Calculations on C13H15AlN2 [P-1] with r2SCAN+rVV10 shifted to the HSE06 gap yield an optical absorption edge at 1 μm⁻¹ (direct transitions only) of 2.92 eV, a calculated energy difference ΔE (absorption onset minus band gap) of 0.08 eV, an absorption coefficient at 589 nm from direct transitions of 0.00 per μm and a maximum theoretical PV efficiency for a 0.5-micrometer-thick absorber (direct absorption only) of 5.0 %. With r2SCAN+U+rVV10 shifted to the HSE06 gap, we obtain for CsRbFe2Cl8 [C2/m] an optical absorption edge at 1 μm⁻¹ (direct transitions only) of 3.80 eV, a calculated energy difference ΔE (absorption onset minus band gap) of 0.15 eV, an optical absorption edge at 10 μm⁻¹ (direct transitions only) of 3.91 eV, an absorption coefficient at 589 nm from direct transitions of 0.00 per μm and a maximum theoretical PV efficiency for a 0.5-micrometer-thick absorber (direct absorption only) of 0.3 %.